DFT results

With WC, we obtain for BaNiF6 [R-3m, rhombohedral] a cell volume V (hexagonal axes, Z = 3) of 322.7 Å³ and a volume per atom of 13.45 Å³.

Calculations on LuPd2Si [Pnma, orthorhombic] with PBEsol yield a cell volume V (16 atoms) of 264.6 Å³.

Calculations on V7Ir [Im-3m, cubic] with HISS yield a cell volume V (Z = 2) of 206.0 Å³.

Calculations on ordered HgS0.2Te0.8 [R3m, rhombohedral] with PBEsol yield a cell volume V (hexagonal axes, 30 atoms) of 981.3 Å³.

Calculations on D019 Ti3Al with HSE06 yield a cell volume V (Z = 2) of 131.5 Å³.

Calculations on Pb2SbAsO4I2 [Amm2, orthorhombic] with PBEsol yield a cell volume V (20 atoms) of 416.5 Å³.

With r2SCAN+rVV10, we obtain for Rb2VBrCl6 [C2, monoclinic] a cell volume V of 558.0 Å³ and a number of atoms in the cell of 20.

Calculations on BiSbAlS4Br [Cm, monoclinic] with LDA yield a cell volume V of 355.3 Å³, a number of formula units Z of 2 and a volume per atom of 22.21 Å³.

With PBEsol, we obtain for BaMg4Ge2 [P4_2/mnm, tetragonal] a cell volume V (14 atoms) of 332.2 Å³ and a volume per atom of 23.73 Å³.

With r2SCAN, we obtain for LiNbS2 [R3m, rhombohedral] a cell volume V (hexagonal axes) of 190.3 Å³ and a number of formula units Z of 3.

Calculations on barite-type RbClO4 with r2SCAN+rVV10 yield a cell volume V (24 atoms) of 381.8 Å³.

Calculations on ZrW2MoSi8 [Pmmm] with PBEsol yield a cell volume V of 167.9 Å³ and a number of atoms in the cell of 12.

With PBEsol, we obtain for Cu8In3Sn [R3m, rhombohedral] a cell volume V (hexagonal axes) of 524.5 Å³ and a number of formula units Z of 3.

Calculations on Sr4LaAsSe4 [I4/mmm, tetragonal] with r2SCAN+rVV10 yield a cell volume V (Z = 2) of 603.0 Å³.

Calculations on Ti2VMoTe5 [P21/m] with r2SCAN+rVV10 yield a cell volume V of 430.2 Å³, a number of atoms in the cell of 18 and a volume per atom of 23.90 Å³.

With PET-OMat-S (machine-learned potential), we obtain for cotunnite (PbCl2) [Pnma] a cell volume V (Z = 4) of 338.8 Å³.

With LDA, we obtain for Ba3CdO4 [Pm-3m, cubic] a cell volume V of 149.2 Å³, a number of atoms in the cell of 8 and a volume per atom of 18.66 Å³.

With r2SCAN+D3(BJ), we obtain for C14H14N4S6 [P-1, triclinic] a cell volume V of 431.4 Å³ and a number of atoms in the cell of 38.

Calculations on Pt3Fe [P4/mmm, tetragonal] with EAM (force field) yield a cell volume V (Z = 1) of 55.68 Å³.

With r2SCAN, we obtain for Y5VB6C3 [P3m1, trigonal] a cell volume V of 189.8 Å³ and a number of atoms in the cell of 15.

With r2SCAN, we obtain for LiCuAuSn [P-3m1, trigonal] a cell volume V (Z = 2) of 135.7 Å³.

Calculations on fcc Ti with PBE yield a cell volume V of 69.52 Å³, a number of atoms in the cell of 4 and a volume per atom of 17.38 Å³.

With r2SCAN, we obtain for SrZrTeO6 [P312, trigonal] a cell volume V of 133.9 Å³, a number of atoms in the cell of 9 and a volume per atom of 14.87 Å³.

Calculations on Mg3SSe2 [P-6m2, hexagonal] with PET-OMat-S+D3(BJ) (machine-learned potential) yield a cell volume V of 231.5 Å³ and a number of atoms in the cell of 12.